Calculated properties

Task: estimate the r2SCAN+SOC result for n-type carriers in InTa(PO4)2 [C2/m].
Answer: Seebeck coefficient at 900 K (doping 1e+18 per cm³) -748 μV/K, Seebeck coefficient at 900 K (doping 1e+19 per cm³) -550 μV/K, Seebeck coefficient at 900 K (doping 1e+20 per cm³) -352 μV/K and Seebeck coefficient at 900 K (doping 1e+21 per cm³) -158 μV/K

Q: What does HSE06+SOC give for n-type carriers in SrPdPt2O6 [Cmmm]?
A: The Seebeck coefficient at 900 K (doping 1e+18 per cm³) is -704 μV/K, the Seebeck coefficient at 900 K (doping 1e+19 per cm³) is -506 μV/K, the Seebeck coefficient at 900 K (doping 1e+20 per cm³) is -311 μV/K and the Seebeck coefficient at 900 K (doping 1e+21 per cm³) is -145 μV/K.

Q: What does r2SCAN+SOC give for n-type carriers in maleevite (BaSi2B2O8)?
A: The Seebeck coefficient at 900 K (doping 1e+18 per cm³) is -555 μV/K, the Seebeck coefficient at 900 K (doping 1e+19 per cm³) is -358 μV/K and the Seebeck coefficient at 900 K (doping 1e+20 per cm³) is -173 μV/K.

Q: What does HSE06+SOC give for n-type carriers in Ti2Sn3O10 [Cmm2]?
A: The Seebeck coefficient at 900 K (doping 1e+18 per cm³) is -666 μV/K, the Seebeck coefficient at 900 K (doping 1e+19 per cm³) is -468 μV/K, the Seebeck coefficient at 900 K (doping 1e+20 per cm³) is -274 μV/K and the Seebeck coefficient at 900 K (doping 1e+21 per cm³) is -110 μV/K.

Task: estimate the r2SCAN+SOC result for n-type carriers in Mg2ZnMoO6 [R3].
Answer: Seebeck coefficient at 900 K (doping 1e+18 per cm³) -840 μV/K, Seebeck coefficient at 900 K (doping 1e+19 per cm³) -641 μV/K, Seebeck coefficient at 900 K (doping 1e+20 per cm³) -442 μV/K and Seebeck coefficient at 900 K (doping 1e+21 per cm³) -242 μV/K

Q: What does r2SCAN+SOC give for n-type carriers in SrLaAlS4 [P21/m]?
A: The Seebeck coefficient at 900 K (doping 1e+18 per cm³) is -584 μV/K, the Seebeck coefficient at 900 K (doping 1e+19 per cm³) is -386 μV/K, the Seebeck coefficient at 900 K (doping 1e+20 per cm³) is -197 μV/K and the Seebeck coefficient at 900 K (doping 1e+21 per cm³) is -52 μV/K.

Task: estimate the HSE06+SOC result for holes in PdSO4 [C2/c] (remark: The holes are so heavy that they may hop rather than move in bands, which the calculation assumes).
Answer: Seebeck coefficient at 900 K (doping 1e+18 per cm³) 832 μV/K, Seebeck coefficient at 900 K (doping 1e+19 per cm³) 634 μV/K, Seebeck coefficient at 900 K (doping 1e+20 per cm³) 435 μV/K and Seebeck coefficient at 900 K (doping 1e+21 per cm³) 235 μV/K

Task: estimate the r2SCAN+SOC result for holes in Sm3AuO6 [P-1].
Answer: Seebeck coefficient at 900 K (doping 1e+18 per cm³) 776 μV/K, Seebeck coefficient at 900 K (doping 1e+19 per cm³) 578 μV/K, Seebeck coefficient at 900 K (doping 1e+20 per cm³) 380 μV/K and Seebeck coefficient at 900 K (doping 1e+21 per cm³) 185 μV/K

Q: What does HSE06+SOC give for holes in β-AuSe [C2/m]?
A: The Seebeck coefficient at 900 K (doping 1e+18 per cm³) is -59 μV/K, the Seebeck coefficient at 900 K (doping 1e+19 per cm³) is -28 μV/K, the Seebeck coefficient at 900 K (doping 1e+20 per cm³) is 165 μV/K and the Seebeck coefficient at 900 K (doping 1e+21 per cm³) is 94 μV/K.

Task: estimate the HSE06+SOC result for hole carriers in Ge2AsS2 [C2/m].
Answer: Seebeck coefficient at 900 K (doping 1e+18 per cm³) 14 μV/K, Seebeck coefficient at 900 K (doping 1e+19 per cm³) 14 μV/K, Seebeck coefficient at 900 K (doping 1e+20 per cm³) 13 μV/K and Seebeck coefficient at 900 K (doping 1e+21 per cm³) 5 μV/K

Q: What does r2SCAN+SOC give for n-type carriers in BeSnAsP [Cc] (remark: The undoped crystal's own electrons and holes change the coefficient by 10 μV/K or more up to 10¹⁸ per cm³ at 900 K, and the second set's often at heavier doping and lower temperature too. Those values hang on the gap, and on giving electrons and holes the same relaxation time. r2SCAN usually makes a gap too narrow. HSE06 gives these bands a gap of 1.34 eV)?
A: The Seebeck coefficient at 900 K (doping 1e+18 per cm³) is -583 μV/K, the Seebeck coefficient at 900 K (doping 1e+19 per cm³) is -425 μV/K, the Seebeck coefficient at 900 K (doping 1e+20 per cm³) is -241 μV/K and the Seebeck coefficient at 900 K (doping 1e+21 per cm³) is -123 μV/K.

Q: What does HSE06+SOC give for electrons in GaSbS3 [Pnma]?
A: The Seebeck coefficient at 900 K (doping 1e+18 per cm³) is -593 μV/K, the Seebeck coefficient at 900 K (doping 1e+19 per cm³) is -396 μV/K, the Seebeck coefficient at 900 K (doping 1e+20 per cm³) is -210 μV/K and the Seebeck coefficient at 900 K (doping 1e+21 per cm³) is -82 μV/K.

Q: What does r2SCAN+SOC give for hole carriers in ZnH2Se2O8 [P21/c] (remark: The holes are so heavy that they may hop rather than move in bands, which the calculation assumes)?
A: The Seebeck coefficient at 900 K (doping 1e+18 per cm³) is 857 μV/K, the Seebeck coefficient at 900 K (doping 1e+19 per cm³) is 659 μV/K, the Seebeck coefficient at 900 K (doping 1e+20 per cm³) is 461 μV/K and the Seebeck coefficient at 900 K (doping 1e+21 per cm³) is 262 μV/K.

Task: estimate the r2SCAN+SOC result for n-type carriers in SrMgZnF6 [P-31c].
Answer: Seebeck coefficient at 900 K (doping 1e+18 per cm³) -561 μV/K, Seebeck coefficient at 900 K (doping 1e+19 per cm³) -364 μV/K and Seebeck coefficient at 900 K (doping 1e+20 per cm³) -180 μV/K

Q: What does HSE06+SOC give for hole carriers in La4NiO8 [Cmmm]?
A: The Seebeck coefficient at 900 K (doping 1e+18 per cm³) is 827 μV/K, the Seebeck coefficient at 900 K (doping 1e+19 per cm³) is 628 μV/K, the Seebeck coefficient at 900 K (doping 1e+20 per cm³) is 430 μV/K and the Seebeck coefficient at 900 K (doping 1e+21 per cm³) is 235 μV/K.

Task: estimate the HSE06+SOC result for n-type carriers in Zr2NiRuBi2 [I-42d].
Answer: Seebeck coefficient at 900 K (doping 1e+18 per cm³) -149 μV/K, Seebeck coefficient at 900 K (doping 1e+19 per cm³) -402 μV/K, Seebeck coefficient at 900 K (doping 1e+20 per cm³) -250 μV/K and Seebeck coefficient at 900 K (doping 1e+21 per cm³) -94 μV/K

Q: What does HSE06+SOC give for hole carriers in thortveitite-type scandium pyrogermanate (remark: The holes are so heavy that they may hop rather than move in bands, which the calculation assumes)?
A: The Seebeck coefficient at 900 K (doping 1e+18 per cm³) is 887 μV/K, the Seebeck coefficient at 900 K (doping 1e+19 per cm³) is 689 μV/K, the Seebeck coefficient at 900 K (doping 1e+20 per cm³) is 491 μV/K and the Seebeck coefficient at 900 K (doping 1e+21 per cm³) is 293 μV/K.

Task: estimate the HSE06+SOC result for holes in SiAsSe3 [R-3].
Answer: Seebeck coefficient at 900 K (doping 1e+18 per cm³) 621 μV/K, Seebeck coefficient at 900 K (doping 1e+19 per cm³) 423 μV/K, Seebeck coefficient at 900 K (doping 1e+20 per cm³) 228 μV/K and Seebeck coefficient at 900 K (doping 1e+21 per cm³) 72 μV/K

Q: What does HSE06 give for hole carriers in cuspidine-type La4Ga2O9 (remark: The holes are so heavy that they may hop rather than move in bands, which the calculation assumes)?
A: The Seebeck coefficient at 900 K (doping 1e+18 per cm³) is 851 μV/K, the Seebeck coefficient at 900 K (doping 1e+19 per cm³) is 653 μV/K, the Seebeck coefficient at 900 K (doping 1e+20 per cm³) is 454 μV/K and the Seebeck coefficient at 900 K (doping 1e+21 per cm³) is 256 μV/K.

Task: estimate the r2SCAN+SOC result for hole carriers in Zn2SeS [R3m].
Answer: Seebeck coefficient at 900 K (doping 1e+18 per cm³) 659 μV/K, Seebeck coefficient at 900 K (doping 1e+19 per cm³) 462 μV/K, Seebeck coefficient at 900 K (doping 1e+20 per cm³) 276 μV/K and Seebeck coefficient at 900 K (doping 1e+21 per cm³) 130 μV/K

Task: estimate the HSE06+SOC result for n-type carriers in BaLaAgTeS2 [Cmcm].
Answer: Seebeck coefficient at 900 K (doping 1e+18 per cm³) -624 μV/K, Seebeck coefficient at 900 K (doping 1e+19 per cm³) -426 μV/K, Seebeck coefficient at 900 K (doping 1e+20 per cm³) -232 μV/K and Seebeck coefficient at 900 K (doping 1e+21 per cm³) -74 μV/K

Q: What does r2SCAN+SOC give for n-type carriers in rhombohedral arsenic telluride (remark: The undoped crystal's own electrons and holes change the coefficient by 10 μV/K or more up to 10¹⁸ per cm³ at 300 K, up to 10¹⁹ at 600 K and up to 10²⁰ at 900 K, and the second set's often at heavier doping and lower temperature too. Those values hang on the gap, and on giving electrons and holes the same relaxation time. r2SCAN usually makes a gap too narrow. HSE06 gives these bands a gap of 0.38 eV)?
A: The Seebeck coefficient at 900 K (doping 1e+18 per cm³) is -61 μV/K, the Seebeck coefficient at 900 K (doping 1e+19 per cm³) is -103 μV/K, the Seebeck coefficient at 900 K (doping 1e+20 per cm³) is -218 μV/K and the Seebeck coefficient at 900 K (doping 1e+21 per cm³) is -129 μV/K.

Q: What does r2SCAN+SOC give for electrons in Li2SnTeO6 [Pnn2]?
A: The Seebeck coefficient at 900 K (doping 1e+18 per cm³) is -538 μV/K, the Seebeck coefficient at 900 K (doping 1e+19 per cm³) is -341 μV/K and the Seebeck coefficient at 900 K (doping 1e+20 per cm³) is -159 μV/K.

Task: estimate the HSE06+SOC result for n-type carriers in Na2Sn(OH)6 (sodium stannate trihydrate) [R-3].
Answer: Seebeck coefficient at 900 K (doping 1e+18 per cm³) -535 μV/K, Seebeck coefficient at 900 K (doping 1e+19 per cm³) -338 μV/K and Seebeck coefficient at 900 K (doping 1e+20 per cm³) -156 μV/K

Task: estimate the HSE06+SOC result for n-type carriers in MgZnO2 [Pmc21].
Answer: Seebeck coefficient at 900 K (doping 1e+18 per cm³) -490 μV/K, Seebeck coefficient at 900 K (doping 1e+19 per cm³) -295 μV/K and Seebeck coefficient at 900 K (doping 1e+20 per cm³) -122 μV/K

Task: estimate the r2SCAN+SOC result for holes in Rb2Se3 [Cmc21] (remark: The undoped crystal's own electrons and holes change the coefficient by 10 μV/K or more up to 10¹⁹ per cm³ at 900 K, and the second set's often at heavier doping and lower temperature too. Those values, of which some even have their sign reversed, hang on the gap, and on giving electrons and holes the same relaxation time. r2SCAN usually makes a gap too narrow. HSE06 gives these bands a gap of 1.55 eV).
Answer: Seebeck coefficient at 900 K (doping 1e+18 per cm³) -338 μV/K, Seebeck coefficient at 900 K (doping 1e+19 per cm³) 482 μV/K, Seebeck coefficient at 900 K (doping 1e+20 per cm³) 365 μV/K and Seebeck coefficient at 900 K (doping 1e+21 per cm³) 170 μV/K

Task: estimate the HSE06+SOC result for hole carriers in ScPS4 (scandium thiophosphate) [P-1].
Answer: Seebeck coefficient at 900 K (doping 1e+18 per cm³) 752 μV/K, Seebeck coefficient at 900 K (doping 1e+19 per cm³) 554 μV/K, Seebeck coefficient at 900 K (doping 1e+20 per cm³) 356 μV/K and Seebeck coefficient at 900 K (doping 1e+21 per cm³) 170 μV/K

Task: estimate the HSE06+SOC result for hole carriers in CsAlH4 (cesium aluminum hydride) [Pnma] (remark: The holes are so heavy that they may hop rather than move in bands, which the calculation assumes).
Answer: Seebeck coefficient at 900 K (doping 1e+18 per cm³) 854 μV/K, Seebeck coefficient at 900 K (doping 1e+19 per cm³) 656 μV/K, Seebeck coefficient at 900 K (doping 1e+20 per cm³) 458 μV/K and Seebeck coefficient at 900 K (doping 1e+21 per cm³) 258 μV/K

Q: What does r2SCAN+SOC give for hole carriers in Mg(ClO3)2·2H2O [P21/c]?
A: The Seebeck coefficient at 900 K (doping 1e+18 per cm³) is 835 μV/K, the Seebeck coefficient at 900 K (doping 1e+19 per cm³) is 637 μV/K, the Seebeck coefficient at 900 K (doping 1e+20 per cm³) is 439 μV/K and the Seebeck coefficient at 900 K (doping 1e+21 per cm³) is 242 μV/K.

Task: estimate the r2SCAN+SOC result for holes in ZnF2 [Pbcn].
Answer: Seebeck coefficient at 900 K (doping 1e+18 per cm³) 940 μV/K, Seebeck coefficient at 900 K (doping 1e+19 per cm³) 742 μV/K, Seebeck coefficient at 900 K (doping 1e+20 per cm³) 543 μV/K and Seebeck coefficient at 900 K (doping 1e+21 per cm³) 344 μV/K

Q: What does HSE06+SOC give for hole carriers in In2S3 (indium sulfide) [Cmc21]?
A: The Seebeck coefficient at 900 K (doping 1e+18 per cm³) is 790 μV/K, the Seebeck coefficient at 900 K (doping 1e+19 per cm³) is 591 μV/K, the Seebeck coefficient at 900 K (doping 1e+20 per cm³) is 393 μV/K and the Seebeck coefficient at 900 K (doping 1e+21 per cm³) is 196 μV/K.

Q: What does HSE06+SOC give for electrons in NaBa3TaO6 [R-3c]?
A: The Seebeck coefficient at 900 K (doping 1e+18 per cm³) is -715 μV/K, the Seebeck coefficient at 900 K (doping 1e+19 per cm³) is -516 μV/K, the Seebeck coefficient at 900 K (doping 1e+20 per cm³) is -319 μV/K and the Seebeck coefficient at 900 K (doping 1e+21 per cm³) is -123 μV/K.